First-principles data

Calculations on MgS4Zn3 (space group P-43m) with r²SCANh yield a unit-cell volume of 162.6 Å³, a number of formula units Z of 1 and a volume per atom of 20.32 Å³.
With vdW-DF2, we obtain for B4N3P (space group Amm2) a unit cell volume (16 atoms) of 122.6 Å³ and a volume per atom of 7.660 Å³.
With r2SCAN, we obtain for α-IrLi2O3 a cell volume V (24 atoms) of 214.3 Å³.
Calculations on Al2Ga3N6Sb (space group P3m1) with PBE yield a volume of the conventional unit cell (12 atoms) of 148.0 Å³ and a volume per atom of 12.34 Å³.
With r²SCAN+rVV10, we obtain for Br3LiSn (space group R3c) a volume of the unit cell (hexagonal axes) of 862.5 Å³ and a number of formula units Z of 6.
With LDA, we obtain for CrCu2S4 (space group I-42m) a volume of the unit cell (14 atoms) of 248.0 Å³.
Calculations on CuSbF2Br2 (space group P4mm) with LDA yield a conventional cell volume of 112.4 Å³ and a number of formula units Z of 1.
Calculations on Co34Ga33Hf3 (space group P4/m) with r2SCAN yield a volume of the conventional unit cell of 847.0 Å³ and a number of formula units Z of 1.
Calculations on CaK6Se3Te (space group P6_3mc) with r²SCAN+rVV10 yield a unit cell volume (Z = 2) of 794.4 Å³ and a volume per atom of 36.11 Å³.
With PET-OMat-S (machine-learned potential), we obtain for Ir2La4Rh (space group C2/m) a cell volume V (Z = 2) of 406.6 Å³ and a volume per atom of 29.04 Å³.
With WC, we obtain for RuTaW2 (space group Fm-3m) a volume of the unit cell (Z = 4) of 250.2 Å³.
Calculations on BaK4Np3O12 (space group Im-3m) with r²SCAN+U yield a conventional cell volume of 672.8 Å³, a number of atoms in the cell of 40 and a volume per atom of 16.82 Å³.